Calculated properties

At the spin-polarised G₀W₀@HSE06 level, beta-Mn2V2O7 shows an onset of empty d states above EC in HSE06-based G0W0 of 0.00 eV.

According to spin-polarised G₀W₀@HSE06, FeF2 (space group Pbca, orthorhombic) (start: HSE06) has an onset of empty d states above EC in HSE06-based G0W0 of 1.57 eV.

According to spin-polarised G₀W₀@HSE06, AgNiF3 (space group C2/m, monoclinic) (start: HSE06) has an onset of empty d states above EC in HSE06-based G0W0 of 1.87 eV.

At the spin-polarised G₀W₀@HSE06 level, RbCrO2 (space group R-3m) (start: HSE06) shows an onset of empty d states above EC in HSE06-based G0W0 of 0.00 eV.

According to spin-polarised G₀W₀@HSE06, LiMnFe2O4 (space group P1, triclinic) (start: HSE06) has an onset of empty d states above EC in HSE06-based G0W0 of 0.00 eV.